Simulation summary

| compound | symmetry | method | bulk over shear modulus | longitudinal sound speed [km/s] | transverse sound speed [km/s] | mean sound speed [km/s] | Debye temperature [K] | minimum lattice thermal conductivity [W/(m K)] |
|---|---|---|---|---|---|---|---|---|
| Mg2Si2AsP3 | C2 | DFT-r2SCAN | 2.08 | 6.85 | 3.71 | 4.14 | 443 | 1.0 |